r2SCAN predicts that Cu3CoMg2 in P-43m has a cell volume (Z = 4) of 334.3 Å³.
PET-OMAD-S (machine-learned potential) predicts that In2Al3N3P2 in R3m has a cell volume (hexagonal axes, Z = 3) of 473.9 Å³ and a volume per atom of 15.79 Å³.
PBE predicts that perovskite-type Rh3YB has a cell volume (Z = 1) of 74.15 Å³.
PET-OMat-S (machine-learned potential) gives SnMgLi2Y2 in P-6m2 a cell volume (Z = 1) of 146.1 Å³.
PBEsol predicts that Ge3Se2Te in P21/m has a cell volume of 284.4 Å³ and a number of atoms in the cell of 12.
HSE06 gives iridium monoboride in P6_3/mmc a cell volume (Z = 2) of 41.17 Å³.
r2SCAN predicts that PbSr2F6 in Immm has a cell volume (Z = 2) of 297.9 Å³.
r2SCAN gives TaRh3Ga2 in P4/mmm a cell volume (Z = 1) of 85.02 Å³.
r²SCAN+D3 gives Tm2ZnS4 in Pnma a cell volume (28 atoms) of 635.9 Å³ and a volume per atom of 22.71 Å³.
r²SCAN+D3(BJ) gives Zn3HgTe3S in Cm a cell volume of 436.2 Å³, a number of formula units Z of 2 and a volume per atom of 27.26 Å³.
r2SCAN predicts that SnPb5Se6 in P2/m has a cell volume of 349.5 Å³ and a number of formula units Z of 1.
r2SCAN gives Lu4CuIn3 in P4/mmm a cell volume (8 atoms) of 186.5 Å³.